Q: What does PBEsol+DMFT give for FeCo4Sc5 (P4/mmm)?
A: The γel is 57.78 mJ/(mol K²).

Task: estimate the PBEsol+DMFT result for AlCo5 (P-62m) (biaxially strained by -1% in the (0001) plane).
Answer: γel 62.46 mJ/(mol K²)

Q: What does PBEsol+DMFT give for Co8Ti (C2/m)?
A: The γel is 115.56 mJ/(mol K²).

Task: estimate the PBEsol+DMFT result for a (11-20)-oriented PdBaSbO6 surface (P312) (5.3-Å-thick slab).
Answer: γel 11.727 mJ/(mol K²)

Task: estimate the PBEsol+DMFT result for TiHf3CN3 (Pm-3m).
Answer: γel 7.616 mJ/(mol K²)

Task: estimate the PBEsol+DMFT result for TiVIr6 (P-6m2) (at 20 GPa).
Answer: γel 9.976 mJ/(mol K²)

Task: estimate the PBEsol+DMFT result for Ti2S (P63/mmc).
Answer: γel 5.415 mJ/(mol K²)

Task: estimate the PBEsol+DMFT result for InNi5 (Cmmm).
Answer: γel 50.940 mJ/(mol K²)